Simulation summary

Crystal  Space group  Theory  Result
Rb$_4$Te$_4$V  P4$_2$/nmc  r2SCAN+rVV10  in-plane (ab) hole effective mass 9.8 mₑ; m$_h$* along c 8.2 mₑ
BaMgZnV2O8  Iba2  DFT (r2SCAN)  m$_h$* along c 11 mₑ; hole mass along the b-axis 12 mₑ; m$_h$* along a 13 mₑ
O$_{12}$S$_3$V$_2$  C2/c  r2SCAN+U  valence-band hole effective mass at an angle of 8° to the reciprocal axis c* 7.9 mₑ; hole mass along the b-axis 9.4 mₑ; hole eff. mass (8° from a) 17 mₑ
Ba$_5$Ho$_8$O$_{21}$Zn$_4$  I4/m  DFT (r2SCAN)  in-plane (ab) hole effective mass 5.3 mₑ; m$_h$* along c 0.60 mₑ